First-principles data

Task: estimate the G0W0 from HSE06 with spin-orbit coupling result for tetradymite-type Sb$_{2}$Te$_{2}$Se [R$\bar{3}$m, rhombohedral].
Answer: signed inversion gap at the G0W0 level (negative when bands are inverted) 0.20 eV, energy margin of the class assignment at the G0W0 level 0.20 eV and lasting inversion energy from one-shot GW 0.20 eV